DFT results

GaSbO3 [R-3] / r²SCAN+rVV10 / phonon entropy Sph(50 K): 8.0 J/(mol K) / phonon entropy Sph(100 K): 26.0 J/(mol K) / phonon entropy Sph(200 K): 65.5 J/(mol K) / phonon entropy Sph(298 K): 99.5 J/(mol K) / phonon entropy Sph(600 K): 174.5 J/(mol K) / phonon entropy Sph(1000 K): 235.0 J/(mol K)